Computed values

Pt12PdMg3 [P4/mmm] / DFT-r2SCAN / states at Fermi level with spin-orbit coupling 0.84 per eV per atom
CaZnAl [Imm2] / DFT-r2SCAN / reflectance (450 nm) 58 % / reflectance (550 nm) 62 % / reflectance (633 nm) 64 % / reflectance (650 nm) 63 %
fcc Pd(111) grown on hexagonal InN(0001)A / r2SCAN+rVV10 (remark: this method failed a lab check: work of separation) / work of separation 3.12 J/m²
CrSb3P6O24 [R3] / r2SCAN+U / elastic constant (C11) 139 GPa / elastic constant (C12) 19.9 GPa / elastic constant (C13) 54.2 GPa / elastic constant (C33) 119 GPa / elastic constant (C44) 60.3 GPa / elastic constant (C14) -9.6 GPa